DFT results

At the r2SCAN meta-GGA level, ThOsTa2O3 (Cmme) shows a total magnetic moment of 0.00 μB per formula unit.

According to DFT (PBEsol), Fe₂Co₂PtNi₃ (P4mm) (remark: another spin order may be lower) has a magnetic moment per formula unit of 11.19 μB.

According to HSE06 hybrid DFT, CrBi₄Te₇ (C2/m) (remark: another spin order may be lower) has a net magnetic moment of 4.00 μB per formula unit.

According to r2SCAN meta-GGA, LaSF (P6₃/mmc) has a total spin moment of 0.00 μB/formula unit.

At the r2SCAN+U level, Ca₂MnPoO₆ (P2₁/m) shows a net moment of 0.00 μB/formula unit.

According to r2SCAN meta-GGA, Pd₃Pb₂S₂ (I2₁3) has a total spin moment of 0.00 μB/formula unit.

At the r2SCAN meta-GGA level, RaNbO3 (Pm-3m) shows a net magnetic moment per formula unit of 0.00 μB.

According to WC, LaMn₂SiN (Cmcm) has a net moment of 0.00 μB per formula unit.

At the DFT (PBE) level, VOs₆B₃ (Cm) shows a net magnetic moment of 0.00 μB/formula unit.

At the r2SCAN meta-GGA level, CsZr3Bi3Te (R-3m) shows a net magnetic moment per formula unit of 0.00 μB.

At the r2SCAN meta-GGA level, IrPtP₄ (P2₁/c) shows a total magnetic moment per formula unit of 0.00 μB.

At the r2SCAN+rVV10 level, YSi (Fm-3m) shows a magnetic moment of 0.00 μB per formula unit.